{"formula": "rhombohedral CsErSe2", "sg": "R-3m", "xc": "r2SCAN+rVV10", "cell volume (hexagonal axes) [Å³]": 375.7, "number of atoms in the cell": 12, "volume per atom [Å³]": 31.31}
{"formula": "Au4S4IBr3", "sg": "P1", "xc": "r2SCAN+D3(BJ)", "unit-cell volume [Å³]": 310.8, "number of formula units Z": 1}
{"formula": "K4BeBi2", "sg": "R-3m", "xc": "HSE06", "volume of the unit cell (hexagonal axes) [Å³]": 898.6, "number of formula units Z": 3}
{"formula": "TiCuIn", "sg": "P63/mmc", "xc": "PBEsol", "volume of the unit cell (Z = 2) [Å³]": 96.97}
{"formula": "monoclinic Ta2Nb11Te26", "sg": "C2/c", "xc": "r2SCAN+D4", "cell volume (156 atoms) [Å³]": 4533}
{"formula": "Ti2Pd2Au", "sg": "Cmcm", "xc": "r²SCAN", "volume of the conventional unit cell [Å³]": 318.2, "number of atoms in the cell": 20, "volume per atom [Å³]": 15.91}
{"formula": "trigonal GaAl2PAs2", "sg": "P3m1", "xc": "PET-OMAD-S (machine-learned potential)", "unit cell volume (6 atoms) [Å³]": 131.8}
{"formula": "Ba2PbBi2", "sg": "Ibam", "xc": "r²SCAN", "cell volume (Z = 4) [Å³]": 871.1}
{"formula": "cubic CuRh3Al4", "sg": "Im-3m", "xc": "HISS", "unit cell volume [Å³]": 208.2, "number of formula units Z": 2}
{"formula": "cubic KAlHfTiO6", "sg": "F-43m", "xc": "r²SCAN", "unit-cell volume [Å³]": 498.7, "number of atoms in the cell": 40}
{"formula": "monoclinic VN2O7", "sg": "P21/c", "xc": "r2SCAN+U+rVV10", "unit cell volume (Z = 8) [Å³]": 1028}
{"formula": "orthorhombic CeFe2Al8", "sg": "Pbam", "xc": "r²SCAN", "unit cell volume [Å³]": 716.8, "number of atoms in the cell": 44}
{"formula": "Lu4Al2C5", "sg": "P2/m", "xc": "r²SCAN", "unit-cell volume (Z = 2) [Å³]": 314.2}
{"formula": "triclinic BPO4NH3", "sg": "P1", "xc": "r2SCAN+D4", "unit-cell volume [Å³]": 274.5, "number of formula units Z": 3}
{"formula": "monoclinic TaPd4Pt", "sg": "C2/m", "xc": "r²SCAN", "volume of the conventional unit cell (Z = 2) [Å³]": 182.2}
{"formula": "Ca2AsI", "sg": "R-3m", "xc": "PET-OMAD-S (machine-learned potential)", "cell volume (hexagonal axes, Z = 3) [Å³]": 357.4, "volume per atom [Å³]": 29.78}